rhombohedral Li2UZrO6 (R3) by r2SCAN shifted to the HSE06 gap → threshold energy for direct absorption of 1 per micrometer 3.97 eV, calculated blueshift of the absorption onset from the bandgap 0.07 eV, threshold energy for direct absorption of 10 per micrometer 4.75 eV, direct absorption coefficient at 589 nm 0.00 per μm, ideal solar conversion efficiency of a 0.5 micron thick PV cell without phonon-assisted absorption 0.0 %
monoclinic ScPtZn11 (C2/m) by r2SCAN meta-GGA → (ρλ)_max (worst transport axis) 14.6 ×10⁻¹⁶ Ω m²